Calculated properties

## BaFe2H6 [P6/mmm, #191]
HSE06 hybrid DFT results
calculated energy gap: 0.00 eV

## WAl [Fd-3m, #227]
HSE06 hybrid DFT results
calculated energy gap: 0.00 eV

## K2PbTh2Te6 [C2/m, #12]
HSE06 hybrid DFT results
calculated energy gap: 2.41 eV

## Pt3Ga, (101) thin film, thickness of about 9 Å, with substitution of the outermost Pt by Pd
HSE06 hybrid DFT results
calculated energy gap: 0.00 eV

## Ti2PdZn [I4/mmm, #139]
r2SCAN meta-GGA results
calculated energy gap: 0.00 eV

## Cs2ThBr2Cl4 [C2/m]
HSE06 hybrid DFT results
calculated energy gap: 5.81 eV

## Tl3FeO6 [Cmc21, #36]
HSE06 hybrid DFT results
calculated energy gap: 0.56 eV

## MgMn10N8 [C2/m, #12]
HSE06 hybrid DFT results
calculated energy gap: 0.00 eV